Simulation summary

tetragonal NbPdAuZn (P4mm); DFT (r2SCAN); lightness (L*) 80; CIELAB a* (+ red, − green) 0.00; b* 14; CIE 1976 a,b chroma 14
monoclinic BiGeTe<sub>3</sub> (P2<sub>1</sub>/m); r2SCAN+rVV10; optical absorption per unit volume of a small spherical particle in water between 400 and 700 nm 6.4 μm²/μm³; optical absorption per unit volume of a small spherical particle in water between 700 and 1350 nm 4.0 μm²/μm³